Simulation summary

At the r2SCAN level, VMo2B2 [#127] shows a unit-cell volume (10 atoms) of 107.9 Å³.
At the vdW-DF3-opt2 level, marcasite-type osmium diphosphide shows a unit-cell volume (Z = 2) of 89.04 Å³.
At the r2SCAN+rVV10 level, Ni3Cr2S6 [P-31m] shows a unit-cell volume (Z = 1) of 166.5 Å³.
At the r2SCAN level, Th2Ge [#140] shows a unit-cell volume of 335.6 Å³ and a number of atoms in the cell of 12.